{"compound": "non-crystalline B2O3/La2O3-doped SiO2 (8.8 mol% B2O3 and 8.8 mol% La2O3)", "method": "r2SCAN+rVV10", "remark": "a learned potential made the glass", "mass density [g/cm3]": 2.971, "Young modulus [GPa]": 67.886, "average cation coordination number": 4.271, "average bond length [Å]": 1.797, "formation energy [eV atom⁻¹]": -3.036}
{"compound": "SrTi4N6", "space_group": "Cmcm", "method": "r²SCAN", "average Bader charge of Sr [e]": 1.47, "average Bader charge of Ti [e]": 2.04, "average Bader charge of N [e]": -1.61}
{"compound": "ScPt6Ga", "space_group": "P4/mmm", "method": "r²SCAN", "elastic constant C11 [GPa]": 309, "elastic constant C12 [GPa]": 185, "elastic constant C13 [GPa]": 189, "elastic constant C33 [GPa]": 314, "elastic constant C44 [GPa]": 100, "elastic constant C66 [GPa]": 99.5}
{"compound": "CaLa2YSe4", "space_group": "P2/m", "method": "r2SCAN+rVV10", "free-carrier plasma frequency [eV]": 4.11, "r.m.s. Fermi speed [×10⁵ m/s]": 6.15, "interconnect figure of merit ρλ [×10⁻¹⁶ Ω m²]": 18.9, "minimum unscreened plasma frequency [eV]": 3.94, "max. plasma freq. [eV]": 4.33, "product of bulk resistivity and mean free path (ρ_0λ) along the optimal axis [×10⁻¹⁶ Ω m²]": 17.5}
{"compound": "D022 VAl3", "system": "+1.6% strain applied along the [100] axis", "method": "MACE-MPA-0 (machine-learned potential)", "lowest ω_opt(Γ) (< 0 if imaginary) [cm^-1]": 193.5}
{"compound": "BeHg3S2Se2", "space_group": "Fmm2", "system": "(001) in-plane biaxial strain of -1%", "method": "r2SCANh", "V/N [Å^3/atom]": 23.7}
{"compound": "AgSn2GeSe4", "space_group": "P2/m", "method": "r²SCAN", "unscreened plasma energy of the conduction electrons [eV]": 3.52, "lowest principal unscreened plasma frequency [eV]": 3.32, "first (lowest) plasmon energy [eV]": 15.92, "fraction of incident sunlight absorbed by an opaque specimen [%]": 47, "T_vis of a 10 nm film [%]": 18, "width of the photon-energy range with hyperbolic dispersion [eV]": 0.00}
{"compound": "DyRh3B2 (11-21)", "space_group": "P6/mmm", "system": "outermost layer half a plane of Rh, subsurface DyRh2B2", "method": "r²SCAN", "outward shift δz of outer Rh atoms with respect to mid-slab [Å]": -0.34}